| Crystal | Space group | Method | Magnetic moment [μB per formula unit] |
|---|---|---|---|
| Zr2Nb2Zn | I4/mmm | DFT-r2SCAN | 0.00 |